Computed values

Within PET-OMat-S (machine-learned potential), AgInTe$_2$ (silver indium telluride) in Pna2$_1$, orthorhombic is found to have a conventional cell volume (16 atoms) of 561.1 Å³.

NbMoCr2C2 in P4mm was studied in HSE06 hybrid DFT, where its conventional cell volume (6 atoms) equals 66.01 Å³.

Si$_4$Ge$_3$Sn in P3m1, trigonal was studied in GGA-PBEsol, where its conventional cell volume equals 179.9 Å³, its number of atoms in the cell equals 8 and its volume per atom equals 22.48 Å³.

Within r2SCAN meta-GGA, intermetallic Ag$_2$AuZn$_7$ in Cm, monoclinic is found to have a conventional cell volume of 314.8 Å³ and a number of atoms in the cell of 20.

intermetallic InSn in Cmme, orthorhombic was studied in rev-vdW-DF2, where its conventional cell volume equals 229.2 Å³ and its number of atoms in the cell equals 8.

Zn$_5$CdSSe$_5$ in P3m1, trigonal was studied in Stillinger-Weber (force field), where its conventional cell volume equals 277.5 Å³ and its number of formula units Z equals 1.

Within r2SCAN meta-GGA, Lu2Ru3Cd in P63/mmc is found to have a conventional cell volume of 219.1 Å³ and a number of atoms in the cell of 12.

CoInTaS$_3$ (cobalt indium tantalum sulfide) in P2$_1$/m, monoclinic was studied in r2SCAN meta-GGA, where its conventional cell volume equals 243.4 Å³ and its number of atoms in the cell equals 12.

BaSn2S2 in P-3m1 was studied in r2SCAN+rVV10, where its conventional cell volume (Z = 1) equals 171.8 Å³ and its volume per atom equals 34.37 Å³.

ferruccite (NaBF$_4$) was studied in PET-MAD-S 1.6 (machine-learned potential), where its conventional cell volume equals 277.6 Å³ and its number of atoms in the cell equals 24.

CaInPuCl$_6$ (calcium indium plutonium chloride) in P$\bar{3}$1c, trigonal was studied in r2SCAN+rVV10, where its conventional cell volume (Z = 2) equals 568.6 Å³.

In$_3$GaAl$_2$Sb$_6$ (indium gallium aluminum antimonide) in Cm, monoclinic was studied in MACE-MPA-0 (machine-learned potential), where its conventional cell volume (Z = 2) equals 787.1 Å³.

Within r2SCAN meta-GGA, intermetallic RaThHg$_2$Pb$_2$ in P$\bar{6}$m2, hexagonal is found to have a conventional cell volume of 198.2 Å³ and a number of formula units Z of 1.

LaLuNb$_2$O$_8$ (lanthanum lutetium niobium oxide) in Cm, monoclinic was studied in PET-MAD-S 1.6 (machine-learned potential), where its conventional cell volume (24 atoms) equals 316.7 Å³.

Pb$_{10}$ZnCdTe$_{12}$ (lead zinc cadmium telluride) in C2/m, monoclinic was studied in r2SCAN meta-GGA, where its conventional cell volume equals 1607 Å³, its number of formula units Z equals 2 and its volume per atom equals 33.49 Å³.

MgGaF$_5$ (magnesium gallium fluoride) in P1, triclinic was studied in r2SCAN0, where its conventional cell volume equals 166.5 Å³, its number of formula units Z equals 2 and its volume per atom equals 11.89 Å³.

intermetallic ZrHg$_2$In in P4/mmm, tetragonal was studied in r2SCAN meta-GGA, where its conventional cell volume (Z = 1) equals 85.64 Å³.

Within AM05, TaGe (tantalum germanide) in Fm$\bar{3}$m, cubic is found to have a conventional cell volume of 141.1 Å³, a number of formula units Z of 4 and a volume per atom of 17.64 Å³.

Within r2SCAN meta-GGA, K$_{24}$Ag$_7$FeF$_{48}$ (potassium silver iron fluoride) in P$\bar{1}$, triclinic is found to have a conventional cell volume (80 atoms) of 1312 Å³ and a volume per atom of 16.40 Å³.

Within GGA-PBE, GaAlS$_3$ (gallium aluminum sulfide) in C2/m, monoclinic is found to have a conventional cell volume (20 atoms) of 390.7 Å³.

Nb$_2$VAlB$_8$ (niobium vanadium aluminum boride) in P6/mmm, hexagonal was studied in r2SCAN meta-GGA, where its conventional cell volume (12 atoms) equals 104.3 Å³.

TaNb$_2$P$_3$ (tantalum niobium phosphide) in Imm2, orthorhombic was studied in optB88-vdW, where its conventional cell volume equals 388.7 Å³ and its number of formula units Z equals 4.

Within r2SCAN meta-GGA, intermetallic Th$_2$Bi in I4/mmm, tetragonal is found to have a conventional cell volume of 384.8 Å³, a number of atoms in the cell of 12 and a volume per atom of 32.07 Å³.

Within GGA-PBEsol, intermetallic In$_2$AgZn in P4mm, tetragonal is found to have a conventional cell volume (4 atoms) of 80.60 Å³.